First-principles data

fluorite-type Ga2Au by BEEF-vdW => cell volume 253.1 Å³, number of formula units Z 4
CrCsCl3 [Pm-3m] by r2SCAN+rVV10 => unit cell volume (Z = 1) 125.2 Å³